DFT results

We ran DFT (r2SCAN) on the (101) surface plane of Ga1 Li1 N3 Nb1 in P21, no. 4 and found that its surface IP is 5.7 eV.

When the neutral Sc vacancy (site 3 of 3) in N2 Sc1 Y1 in C2, no. 5 (cell size N_atoms = 36) is calculated with CAM-B3LYP, the computed maximum bandgap in the neighbourhood of the Fermi energy is 0.633 eV, the computed electronic gap between occupied and empty levels is 0.000 eV and the largest local magnetic moment (spin contribution) is 0.705 Bohr magnetons.

We ran DFT (r2SCAN) on W5P4 in I4/m and found that its reflectivity for light of wavelength 450 nm is 48 %, its reflectivity for light of wavelength 550 nm is 50 %, its reflectivity for light of wavelength 633 nm is 52 % and its reflectivity for light of wavelength 650 nm is 51 %.

We ran r2SCAN with HSE06 band edges on a Cd interstitial in Cd1 Cs1 O9 P3 in Pnma, no. 62 (remark: further charges may be stable) and found that its zero-phonon line (ZPL) for hole capture at q = 0 is 3.40 eV, its Franck–Condon shift for hole capture at charge 0 is 1.48 eV, its emission maximum assuming radiative hole capture by a center of charge 0 is 1.92 eV and its emission linewidth at room temperature for hole capture by the 0 charge state is 0.71 eV.

When Al1 B1 in R-3m, no. 166 is calculated with DFT (r2SCAN), the net spin moment is 0.0 μ_B/atom.

When La2 O1 Sb1 in P4/nmm, no. 129 is calculated with r2SCAN+rVV10, the DOS(EF) (with SOC) is 0.53 per eV per atom.

We ran DFT (r2SCAN) on a random substitutional alloy of V0.75Nb0.25Pt2 in Immm, no. 71 and found that its heat of mixing is 4.6 meV/atom, its symmetric Margules parameter W is 0.073 eV per shared site, its theoretical density is 16.8 g/cm³ and its excess volume over the linear Vegard interpolation between end members is 0.1 %.

We ran r2SCAN+rVV10 on Sr5Al2As6 in Pbam (remark: without LO-TO splitting) and found that its top zone-centre optical mode is 351 1/cm.

When Nb3V3Sb2 in R32 is calculated with DFT (r2SCAN), the ⟨ε2^inter⟩ (800–2500 nm) is 49.

When Lu1 O4 Sb1 in P4/nbm, no. 125 is calculated with DFT (PBEsol), the hole effective mass (harmonic mean over directions) is 2.290 m_0 and the maximum zone-centre phonon frequency ω_max of the modelled cell is 730.5 1/cm.

When Pm-3m Fe4N(110) on P-4m2 Ga2AsP(100) [zincblende (110)] is calculated with r2SCAN+rVV10, the closest atomic contact across the interface is 2.31 Å and the interface dipole (ID) is -0.81 eV.

When As4 Ba2 Sn1 Zn2 in C2/m, no. 12 is calculated with r2SCAN+rVV10, the bulk modulus B is 54 GPa.

When N3 Ni1 Ti2 V2 in P21/m, no. 11 is calculated with DFT (r2SCAN), the theoretical density is 6.18 g/cm³, the signed distance to the hull of all other phases (positive above) is 40 meV/atom, the cohesive energy is 6.07 eV per atom and the density of states at the Fermi energy is 0.47 per eV per atom.

We ran r2SCAN with HSE06 band edges on a Rh-on-Sr antisite in O6 Rh1 Sb1 Sr2 in P21/c, no. 14 and found that its number of unpaired spins in charge state +1 is 0.00 and its number of unpaired spins in charge state 0 is 1.

We ran r2SCAN+U on In2 Mg1 O6 V1 in P1, no. 1 (600 K) and found that its lattice component of thermal conductivity (κl) is 3.7 W m⁻¹ K⁻¹, its kL (no isotope scattering) is 3.7 W m⁻¹ K⁻¹, its lattice thermal conductivity κL for 100 nm grains is 2.8 W m⁻¹ K⁻¹, its lattice component of thermal diffusivity is 1.1 mm²/s, its isochoric heat capacity Cv is 3.43 MJ/(m³ K) and its heat-capacity-weighted anharmonic phonon linewidth as a percentage of frequency is 4.8.

We ran r2SCAN+rVV10 shifted to the HSE06 gap on (C4H4N2)(C4H4O4) in P-1, no. 2 and found that its optical absorption edge at 1 μm⁻¹ (direct transitions only) is 4.47 eV, its computed absorption edge offset above Eg is 0.08 eV, its optical absorption edge at 10 μm⁻¹ (direct transitions only) is 4.97 eV, its direct contribution to the absorption coefficient at 589 nm is 0.00 per μm and its theoretical maximum power conversion efficiency of a 0.5 μm thick solar cell from direct absorption is 0.0 %.

We ran DFT (r2SCAN) on Ba11As4Se5 in Cc and found that its computed smallest direct band-gap energy Eg,dir is 1.63 eV.

We ran DFT (r2SCAN) on Ba1 Ga4 Pd2 Pt1 in R-3m, no. 166 and found that its DOS(EF) (with SOC) is 0.32 per eV per atom.

When Mg2Pd2Si in C2/c is calculated with DFT (r2SCAN), the interband ε2 at 3 eV is 10 and the interband ε2 at 5 eV is 5.5.

We ran hybrid DFT (HSE06) on Ge-site Al in Ge1 O6 Se2 in P21/c, no. 14 and found that its (0/-1) CTL above the VBM is 0.78 eV and its (0/-1) CTL below the CBM is 5.05 eV.

When Cr5 K1 S8 in C2/m, no. 12 is calculated with DFT (r2SCAN), the maximum phonon frequency is 390 1/cm, the zone-center wavenumber νLO of the highest longitudinal mode is 387 1/cm, the average phonon frequency is 240 1/cm, the Debye temperature from the first moment of the phonon density of states is 460 K, the max. phononic bandgap width is 0 1/cm and the zero-point energy is 44.6 meV/atom.

When Ag3 Cr1 F8 in C222, no. 21 is calculated with hybrid DFT (HSE06), the largest sphere-integrated Cr moment magnitude is 2.32 Bohr magnetons, the largest sphere-integrated Ag moment magnitude is 0.57 Bohr magnetons and the largest sphere-integrated F moment magnitude is 0.19 Bohr magnetons.

We ran DFT (PBEsol) on Mo1 Ni1 Pt2 in P4/mmm, no. 123 and found that its wavenumber of the lowest-lying optical phonon at the Brillouin zone centre (negative if imaginary) is 91.22 1/cm.

When Ni2 Te3 Zr1 in P21/m, no. 11 is calculated with r2SCAN+rVV10, the ρλ along the worst axis is 89.1 ×10⁻¹⁶ Ω m² and the charge-current spin polarization Pj is 10 %.

We ran hybrid DFT (HSE06) on a Sr interstitial in As6 Ca8 Sr1 in R-3, no. 148 (remark: further charges may be stable) and found that its (+2/+1) CTL above the VBM is 1.81 eV, its (+2/+1) CTL below the CBM is 0.24 eV, its (+1/0) CTL above the VBM is 1.99 eV and its (+1/0) CTL below the CBM is 0.06 eV.

We ran hybrid DFT (HSE06) on a random substitutional alloy of Cu2CdSnTe0.4S3.6 in I-42m, no. 121 and found that its computed electronic band gap Eg with SOC included is 1.00 eV, its computed bowing parameter b of the energy gap is 0.51 eV and its bowing parameter b (with SOC) is 0.14 eV.

When ZrTa2SnSe8 in P2/m (+1% uniaxial strain along [010]) is calculated with rev-vdW-DF2, the energy relative to the unstrained structure is 0.612 meV/atom and the σ (uniaxial, tension positive) is 0.832 GPa.

We ran DFT (r2SCAN) on P5 Tm1 in P21/m, no. 11 (600 K) and found that its force from third-order IFCs as % of that from second-order IFCs at classical thermal displacements is 23, its percentage contribution of four-phonon processes to the scattering of heat-carrying phonons is 6 and its percentage of lattice thermal conductivity from wave-like tunnelling is 4.

When Ag1 Cl6 Mn1 Rh1 in P-31c, no. 163 is calculated with r2SCAN + spin-orbit coupling, the MCA constant is -0.024 MJ/m³ and the magnetic anisotropy ΔE is -0.030 meV per magnetic atom.

When the (112) surface plane of Ho2 Pt1 in Pnma, no. 62 is calculated with DFT (PBEsol), the surface energy per unit area is 1.3 J/m2.

We ran DFT (r2SCAN) on RbSiH2 in C2 and found that its volume is 24 Å^3/atom.

We ran DFT (r2SCAN) on a two-dimensional crystal of S1 Se1 Ta1 (uniaxial strain of +3% parallel to the shortest primitive vector, no Poisson relaxation) and found that its density of states within about 0.2 eV of the Fermi energy is 0.820 states/eV per atom, its energy relative to the unstrained structure is 10.26 meV/atom and its uniaxial stress (tension positive) is 3.217 N/m.